Task: estimate the r²SCAN result for CdGe2SiP4 (Fmm2).
Answer: volume of the conventional unit cell (Z = 4) 654.6 Å³

Task: estimate the r²SCAN result for Cs2YAlO4 (Pca2_1).
Answer: volume of the conventional unit cell (Z = 8) 1287 Å³

Q: What does PET-OMat-S (machine-learned potential) give for ordered Mg0.2Hg0.4Zn0.4Te (I-4m2)?
A: The volume of the conventional unit cell (20 atoms) is 667.9 Å³.

Task: estimate the HSE result for Ti4Zn3 (P6/mmm).
Answer: volume of the conventional unit cell (7 atoms) 108.7 Å³